Simulation summary

## NiSi2 [Fm-3m]
GFN1-xTB (tight binding) results
volume of the conventional unit cell: 179.6 Å³
number of formula units Z: 4

## orthorhombic Rb2I3BrF2 [Pmm2, orthorhombic]
DFT (r2SCAN) results
unit cell volume (8 atoms): 273.4 Å³

## Bi2ScLuO6 [P3m1]
DFT (PBE) results
volume of the unit cell: 140.4 Å³
number of atoms in the cell: 10
volume per atom: 14.04 Å³

## tetragonal Y4Ag3Zn [P4/mmm, tetragonal]
DFT (PBEsol) results
unit-cell volume: 181.4 Å³
number of formula units Z: 1
volume per atom: 22.67 Å³

## indium antimonide (InSb)
rev-vdW-DF2 results
unit cell volume (Z = 4): 292.9 Å³

## AlB2-type WB2 [P6/mmm]
DFT (PBE) results
cell volume (3 atoms): 26.72 Å³

## hexagonal SnSSe [P63mc, hexagonal]
rev-vdW-DF2 results
volume of the unit cell: 147.1 Å³
number of atoms in the cell: 6

## tetragonal cadmium indate (CdIn2O4) [P-42m, tetragonal]
DFT (PBEsol) results
volume of the unit cell (Z = 1): 121.8 Å³
volume per atom: 17.40 Å³

## rhombohedral Ca6La14BeSn7O42 [R3, rhombohedral]
hybrid DFT (HSE06) results
cell volume V (hexagonal axes, 210 atoms): 3005 Å³
volume per atom: 14.31 Å³

## WSnS2Se2 [P-6m2]
rVV10 results
conventional cell volume (6 atoms): 133.4 Å³

## rhombohedral La4AsS3 [R-3m, rhombohedral]
DFT (r2SCAN) results
conventional cell volume (hexagonal axes, Z = 3): 636.1 Å³
volume per atom: 26.51 Å³

## Sc2Se2Te [Immm]
DFT (PBEsol) results
cell volume V: 258.1 Å³
number of atoms in the cell: 10